DFT results

HfZrO₄ (Pc), Si–vacancy defect pair (Si_Hf–v_Zr), chemically ordered alloy
functional: hybrid DFT (HSE06)
remark: the host may rearrange around Si_Hf–v_Zr(-1); Si_Hf–v_Zr(-4) may not be converged; Si_Hf–v_Zr can rearrange into a lower defect
(-/4-) defect level above the top of the valence band: 1.62 eV
(-/4-) defect level below the bottom of the conduction band: 3.96 eV

Tb₃ONSe₂ (C2/m), N-site C (C_N)
functional: hybrid DFT (HSE06)
remark: 4f levels left out
(0/-) defect level above the top of the valence band: 1.54 eV
(0/-) defect level below the bottom of the conduction band: 1.39 eV

Nd(IO₃)₃ (P2₁/c), missing Nd atom (v_Nd)
functional: r²SCAN with HSE06 band edges
remark: further charges may be stable; 4f levels left out
(+/3-) defect level above the top of the valence band: 1.94 eV
(+/3-) defect level below the bottom of the conduction band: 2.97 eV

LiMg₂RuH₇ (P6₃/mmc), Mg antisite on the Li site (Mg_Li)
functional: hybrid DFT (HSE06)
(+/0) defect level above the top of the valence band: 4.50 eV
(+/0) defect level below the bottom of the conduction band: 0.05 eV

Cu2HgGeTe2Se2 (C2), La on Hg's site
functional: hybrid DFT (HSE06)
(+/0) defect level above the top of the valence band: 0.42 eV
(+/0) defect level below the bottom of the conduction band: 0.00 eV

Ag₂MgSiS₄ (I-4), Si-site P (P_Si)
functional: r²SCAN with HSE06 band edges
(+/0) defect level above the top of the valence band: 2.18 eV
(+/0) defect level below the bottom of the conduction band: 0.75 eV
(0/-) defect level above the top of the valence band: 2.21 eV
(0/-) defect level below the bottom of the conduction band: 0.72 eV

o-HfO₂ (Pca2₁), Al–Ta defect pair (Al_Hf–Ta_Hf)
functional: DFT (r2SCAN)
remark: some electrons of Al_Hf–Ta_Hf(-6) may be the host's own; Al_Hf–Ta_Hf(-6) may not be converged; some electrons of Al_Hf–Ta_Hf(-8) may be the host's own; Al_Hf–Ta_Hf(-8) may not be converged
(6-/8-) defect level above the top of the valence band: 5.13 eV

Cu₂MgGeTe₄ (I-42m), Ge-site Al (Al_Ge)
functional: hybrid DFT (HSE06)
(0/-) defect level above the top of the valence band: 0.05 eV
(0/-) defect level below the bottom of the conduction band: 0.83 eV

SrCuSeF (P4/nmm), missing Se atom (v_Se)
functional: DD-RSH-CAM
(2+/0) defect level above the top of the valence band: 1.12 eV
(2+/0) defect level below the bottom of the conduction band: 2.32 eV
(0/-) defect level above the top of the valence band: 3.10 eV
(0/-) defect level below the bottom of the conduction band: 0.35 eV
(-/2-) defect level above the top of the valence band: 3.37 eV
(-/2-) defect level below the bottom of the conduction band: 0.07 eV

hafnon (HfSiO₄), Si-site Al (Al_Si)
functional: DD-RSH-CAM
remark: further charges may be stable
(0/-) defect level above the top of the valence band: 1.99 eV
(0/-) defect level below the bottom of the conduction band: 6.93 eV

Ga3AlN4 (Cm), N on Al's site
functional: r²SCAN with HSE06 band edges
(-/2-) defect level above the top of the valence band: 3.56 eV
(-/2-) defect level below the bottom of the conduction band: 0.17 eV

kesterite-type Cu₂ZnSnS₄, Zn-site Li (Li_Zn)
functional: hybrid DFT (HSE06)
(0/-) defect level above the top of the valence band: 0.06 eV
(0/-) defect level below the bottom of the conduction band: 1.25 eV

monoclinic ZrO2 (P21/c), Ca on Zr's site next to Sc on Zr's site
functional: DFT (r2SCAN)
remark: the host may rearrange around Ca_Zr–Sc_Zr(0); the host may rearrange around Ca_Zr–Sc_Zr(-1)
(0/-) defect level above the top of the valence band: 0.33 eV

Ba₂Mg₃F₁₀ (C2/m), Mg-site Li (Li_Mg), Wyckoff position 4i (0.32, 0, 0.98)
functional: hybrid DFT (HSE06)
remark: further charges may be stable
(0/-) defect level above the top of the valence band: 1.36 eV
(0/-) defect level below the bottom of the conduction band: 8.13 eV

GaSe (C2/m), Se-site As (As_Se), Wyckoff position 4i (0.34, 0, 0.32)
functional: r²SCAN+rVV10 with HSE06 band edges
(0/-) defect level above the top of the valence band: 0.24 eV
(0/-) defect level below the bottom of the conduction band: 1.91 eV

La(CN₂)F (Cmcm), interstitial F (Fᵢ)
functional: r²SCAN with HSE06 band edges
(0/-) defect level above the top of the valence band: 0.28 eV
(0/-) defect level below the bottom of the conduction band: 3.67 eV

hexagonal Li₃P (P6₃/mmc), Li-site Mg (Mg_Li), 4f position, fractional coordinates 1/3, 2/3, 0.58
functional: hybrid DFT (HSE06)
(+/0) defect level above the top of the valence band: 1.27 eV
(+/0) defect level below the bottom of the conduction band: 0.04 eV

majindeite (Mg₂Mo₃O₈), interstitial O (Oᵢ)
functional: hybrid DFT (HSE06)
remark: further charges may be stable
(0/-) defect level above the top of the valence band: 1.12 eV
(0/-) defect level below the bottom of the conduction band: 0.78 eV
(-/2-) defect level above the top of the valence band: 1.68 eV
(-/2-) defect level below the bottom of the conduction band: 0.23 eV

Cu₂Ga₂Se₃S (C2), missing Se atom (v_Se), site at 0 0.74 0, multiplicity 2, Wyckoff letter a
functional: r²SCAN with HSE06 band edges
remark: further charges may be stable
(2+/0) defect level above the top of the valence band: 0.17 eV
(2+/0) defect level below the bottom of the conduction band: 1.36 eV
(0/2-) defect level above the top of the valence band: 1.34 eV
(0/2-) defect level below the bottom of the conduction band: 0.20 eV

Y₂TeSe₂ (Immm), Y-site Fe (Fe_Y)
functional: r²SCAN+rVV10 with HSE06 band edges
(+/0) defect level above the top of the valence band: 0.11 eV
(+/0) defect level below the bottom of the conduction band: 2.03 eV
(0/-) defect level above the top of the valence band: 0.97 eV
(0/-) defect level below the bottom of the conduction band: 1.17 eV

cubic Sc2O3 (Ia-3), F on O's site
functional: hybrid DFT (HSE06)
(+/0) defect level above the top of the valence band: 5.28 eV
(+/0) defect level below the bottom of the conduction band: 0.42 eV
(0/-) defect level above the top of the valence band: 5.38 eV
(0/-) defect level below the bottom of the conduction band: 0.32 eV

BeZnSi₂P₄ (I-4), missing P atom (v_P)
functional: hybrid DFT (HSE06)
(+/0) defect level above the top of the valence band: 0.89 eV
(+/0) defect level below the bottom of the conduction band: 1.08 eV
(0/-) defect level above the top of the valence band: 1.34 eV
(0/-) defect level below the bottom of the conduction band: 0.63 eV

Sr₃ZnPdO₆ (R-3c), O-site N (N_O)
functional: r²SCAN with HSE06 band edges
(2+/+) defect level above the top of the valence band: 0.70 eV
(2+/+) defect level below the bottom of the conduction band: 3.12 eV
(+/0) defect level above the top of the valence band: 1.12 eV
(+/0) defect level below the bottom of the conduction band: 2.70 eV
(0/-) defect level above the top of the valence band: 2.15 eV
(0/-) defect level below the bottom of the conduction band: 1.67 eV

diamond-cubic Ge, B–S defect pair (B_Ge–S_Ge)
functional: hybrid DFT (HSE06)
(+/0) defect level above the top of the valence band: 0.41 eV
(+/0) defect level below the bottom of the conduction band: 0.34 eV